Crystal & Symmetry & Theory & Result \\
\hline
cubic ZnS & - & r2SCAN+rVV10 & volume of the conventional unit cell 154.7 Å³; number of atoms in the cell 8 \\
monoclinic Sr$_{2}$CuZn$_{2}$ & C2/m & r2SCAN+rVV10 & cell volume (Z = 4) 521.8 Å³; volume per atom 26.09 Å³ \\
RhCu & Pmmn & DFT (r2SCAN) & unit-cell volume 51.24 Å³; number of formula units Z 2; volume per atom 12.81 Å³ \\
NaCl-type NaBr & - & CHGNet 0.3.0+D3(BJ) (machine-learned potential) & unit-cell volume (8 atoms) 204.9 Å³ \\
YHfIr2 & Immm & DFT (r2SCAN) & unit cell volume 148.4 Å³; number of atoms in the cell 8 \\
Cs2NaMnBr6 & I4/mmm & r2SCAN+U & unit cell volume 664.0 Å³; number of formula units Z 2; volume per atom 33.20 Å³ \\
tetragonal Hf$_{2}$Pt$_{2}$InSb & I$\bar{4}$2d & PET-OMat-S (machine-learned potential) & unit-cell volume (24 atoms) 518.7 Å³; volume per atom 21.61 Å³ \\
monoclinic ordered PdPtNi$_{2}$Si$_{0.5}$Ge$_{1.5}$ & Pm & DFT (r2SCAN) & volume of the conventional unit cell (12 atoms) 159.8 Å³ \\
GeSi4 & R3m & DFT (PBEsol) & cell volume V (hexagonal axes) 615.7 Å³; number of formula units Z 6 \\
orthorhombic CsCoPdF$_{6}$ & Imma & r2SCAN+U & cell volume V (Z = 4) 592.2 Å³ \\
cubic LaY$_{3}$ & Pm$\bar{3}$m & DFT (PBE) & unit cell volume (Z = 1) 134.9 Å³ \\
Ti2Si & P6222 & DFT (r2SCAN) & unit-cell volume (Z = 6) 279.7 Å³ \\